1. Cs3Ag2PuCl9 (P-3m1): r2SCAN+rVV10 magnetic moment 0.00 μB per atom
2. YFe3 (P6_3/mmc, no. 194): r2SCAN magnetic moment 1.62 μB per atom; vs measured: YFe3 (R-3m): saturation moment per atom = 1.25 μB